DFT results

According to PBEsol, with the gap widened to HSE06's, HgBeTe2 in I-42d (carriers: electrons) has an electronic permittivity with the gap widened to HSE06's of 9.5 and a static permittivity with the gap widened to HSE06's of 14.5.